When Ta₂Nb₅ in No. 139 is calculated with DFT (PBEsol), the DOS within ~0.2 eV of E_F is 1.424 states/eV per atom. When amorphous Hf0.9Er0.1O1.95 on 4H-SiC is calculated with r2SCAN with hybrid band edges (remark: a learned potential made the glass; 4f levels left out), the VBM of the semiconductor relative to the insulator is 2.109 eV. When a cubic SrMg(110)/monoclinic ZnWO₄(110) stack is calculated with r2SCAN+rVV10 with HSE06 band edges (remark: this method failed a lab check: a barrier's change between two metals on one substrate), the φ_Bn is 0.215 eV and the φ_Bp is 4.13 eV. We ran r2SCAN meta-GGA on a (10-1)-oriented Fe₃Al₂B₂ surface in No. 10 (top layer Al, then Fe) and found that its change in distance of the outermost Al atoms from the slab midplane on relaxation is 0.03 angstrom. When RbTbS2 in R-3m (at 600 K) is calculated with r2SCAN+rVV10, the intragrain lattice thermal conductivity along a for a grain size of 100 nm is 2.0 W/m·K, the phonon thermal conductivity in the b direction inside one 100 nm grain is 2.0 W/m·K and the lattice contribution to the thermal conductivity along c within one grain of size 100 nm is 1.1 W/m·K. When Mg₃N₂ in No. 206 is calculated with r2SCAN meta-GGA, the V/N is 12 Å3/atom. We ran r2SCAN meta-GGA on BaGeAs₂O₈ in No. 12 (+1% biaxial strain in the (001) plane) (remark: without LO-TO splitting) and found that its highest phonon wavenumber at q = 0 (without LO–TO splitting) is 928 cm^-1. When HP-(VO)₂P₂O₇ (at 300 K) is calculated with r2SCAN+U, the intragrain lattice thermal conductivity along a for a grain size of 100 nm is 4.8 W/m·K, the phonon thermal conductivity in the b direction inside one 100 nm grain is 4.5 W/m·K and the lattice contribution to the thermal conductivity along c within one grain of size 100 nm is 3.8 W/m·K.